Formula  Space group  System  Method  Result
NaBa$_{3}$Ta$_{2}$O$_{9}$  P$\bar{3}$m1  -  PBEsol  min. optical phonon freq. at Γ (imag. as negative) 49.44 cm⁻¹
ZrTiCuIn  P4mm  -  PBEsol  min. optical phonon freq. at Γ (imag. as negative) 109.2 cm⁻¹; phonon-induced electrical resistivity parallel to the basal plane at 300 K 42.78 μΩ-cm; c-axis electron-phonon resistivity at 300 K 62.44 μΩ-cm; electron-phonon coupling constant λ 0.495; conduction-electron mean free path at 300 K 3.483 nm
YCuMo$_{2}$O$_{8}$  P$\bar{1}$  -  PBEsol  min. optical phonon freq. at Γ (imag. as negative) -43.05 cm⁻¹
Ca$_{5}$NbO$_{6}$  C2/m  -  r2SCAN  min. optical phonon freq. at Γ (imag. as negative) 115.4 cm⁻¹
CsRbH$_{2}$Br$_{4}$  I422  -  WC  min. optical phonon freq. at Γ (imag. as negative) 28.28 cm⁻¹
ordered NbW$_{0.5}$Mo$_{0.5}$  P4mm  -  PET-MAD-S 1.6 (machine-learned potential)  min. optical phonon freq. at Γ (imag. as negative) 113.7 cm⁻¹
CaZnO2  Cmcm  -  r2SCAN  min. optical phonon freq. at Γ (imag. as negative) -55.57 cm⁻¹; mean electronic dielectric constant ε$_{∞}$ 3.906; isotropically averaged refractive index n(λ → ∞) 1.976
BaCo$_{2}$F$_{6}$  P$\bar{3}$1m  [11$\bar{2}$0] axis strained uniaxially by +0.8%  PBEsol  min. optical phonon freq. at Γ (imag. as negative) 73.90 cm⁻¹